Ge1 Rh1 Si2 Sr1 (I4mm); r2SCAN; imaginary part of the interband dielectric function at 0.5 eV 79; imaginary part of the interband dielectric function at 0.75 eV 63; imaginary part of the interband dielectric function at 1 eV 49; imaginary part of the interband dielectric function at 1.25 eV 41; imaginary part of the interband dielectric function at 1.5 eV 28; imaginary part of the interband dielectric function at 2 eV 11
Ti1 V1 Zn2 (P4/mmm); r2SCAN; imaginary part of the interband dielectric function at 3 eV 14; imaginary part of the interband dielectric function at 5 eV 5.6
Ca1 Ga1 Ge1 Rh3 (P-6m2); r2SCAN; imaginary part of the interband dielectric function at 0.5 eV 18; imaginary part of the interband dielectric function at 0.75 eV 36; imaginary part of the interband dielectric function at 1 eV 36; imaginary part of the interband dielectric function at 1.25 eV 20; imaginary part of the interband dielectric function at 1.5 eV 18; imaginary part of the interband dielectric function at 2 eV 16
Ga2 In3 Y2 (Cmmm); r2SCAN; imaginary part of the interband dielectric function at 3 eV 13; imaginary part of the interband dielectric function at 5 eV 6.5
Bi1 Ca2 N1 Zn1 (P4/mmm); r2SCAN; imaginary part of the interband dielectric function at 0.5 eV 21; imaginary part of the interband dielectric function at 0.75 eV 9.1; imaginary part of the interband dielectric function at 1 eV 5.4; imaginary part of the interband dielectric function at 1.25 eV 4.3; imaginary part of the interband dielectric function at 1.5 eV 4.0; imaginary part of the interband dielectric function at 2 eV 7.6
Au1 Ba1 Zn2 (Cmcm); r2SCAN; imaginary part of the interband dielectric function at 3 eV 9.8; imaginary part of the interband dielectric function at 5 eV 3.8
Pt1 Ru2 (I4/mmm); r2SCAN; imaginary part of the interband dielectric function at 3 eV 24; imaginary part of the interband dielectric function at 5 eV 6.2
La3 Ru2 Zn1 (P4/mmm); r2SCAN; imaginary part of the interband dielectric function at 0.5 eV 32; imaginary part of the interband dielectric function at 0.75 eV 32; imaginary part of the interband dielectric function at 1 eV 39; imaginary part of the interband dielectric function at 1.25 eV 33; imaginary part of the interband dielectric function at 1.5 eV 27; imaginary part of the interband dielectric function at 2 eV 24